At2 Gd2 Ge1 (space group P-3m1, No. 164) / r2SCAN+rVV10 / E_form -1.24 eV atom⁻¹
Sr2Au4Zn3Al (space group P-4m2) / r2SCAN / second-order elastic constant C11 112 GPa / second-order elastic constant C12 43.8 GPa / second-order elastic constant C13 70.6 GPa / second-order elastic constant C33 94.2 GPa / second-order elastic constant C44 24.6 GPa / second-order elastic constant C66 8.5 GPa
Cs3Ta2Ni3S8 (space group C2) / HSE06 / theoretical VBM–CBM gap 2.18 eV
Ba1 Bi1 Cu1 (space group P6₃/mmc, No. 194) / r2SCAN+rVV10 / theoretical electronic gap between occupied and empty levels 0.000 eV
PdPtGeSi (space group Pmc21) / r2SCAN / crystal density 10.67 g/cm3 / avg. NN distance rNN 2.435 Å / lattice constant a 3.600 Å / b lattice parameter 6.122 Å / cell length c 5.682 Å / Pd-site bond length averaged over the 10 nearest neighbours 2.704 Å
Ca4GeSi (space group R-3m), at 600 K / r2SCAN / median mean free path of heat-carrying phonons 10 nm / thermal-conductivity-weighted median phonon group velocity 3.1 km/s / κ-weighted median phonon relaxation time 3.3 ps
fct iron platinum, +3% uniaxial strain along [100], other dimensions held / PBEsol / lowest zone-center optical phonon frequency (negative if imaginary) 156.5 1/cm
Eu2 Ge1 Se4 (space group P2₁/m, No. 11) / HSE06 / theoretical Eg^dir 1.60 eV